Computed values

Formula  Symmetry  Method  Remark  Result
Hf3ZrN  Cm  r²SCAN+rVV10  -  unit cell volume (20 atoms) 372.8 Å³; volume per atom 18.64 Å³
Ge8H19AlCl2N2  P21  rVV10  -  unit cell volume 978.4 Å³; number of atoms in the cell 64
alpha-sodium carbonate  -  HSE  -  unit cell volume 148.1 Å³; number of formula units Z 2
scheelite-type zirconium germanate  -  CHGNet 0.3.0 (machine-learned potential)  -  unit cell volume 261.2 Å³; number of formula units Z 4
Mg2NiCu3  R-3m  DFT-LDA  -  unit cell volume (hexagonal axes) 236.2 Å³; number of atoms in the cell 18; volume per atom 13.12 Å³
NaTlO  Pmmn  HSE  doubtful: it relaxed to a cell whose proportions differ from the given one's by over 8%  unit cell volume 126.2 Å³; number of formula units Z 2; volume per atom 21.03 Å³
IrNi3  R-3m  GGA-PBE  -  unit cell volume (hexagonal axes) 145.8 Å³; number of formula units Z 3; volume per atom 12.15 Å³
hexagonal Li3P  P63/mmc  GGA-PBE  -  unit cell volume (8 atoms) 116.7 Å³
Zr2Cd  P63/mmc  MACE-MPA-0 (machine-learned potential)  -  unit cell volume 133.3 Å³; number of formula units Z 2
Cd2SSe  Cm  GGA-PBEsol  -  unit cell volume 423.7 Å³; number of atoms in the cell 16
Li2BaSn  P63mc  r²SCAN  -  unit cell volume 246.4 Å³; number of atoms in the cell 8
Ag3PtI2Cl6  C2/m  r²SCAN+rVV10  -  unit cell volume (24 atoms) 598.8 Å³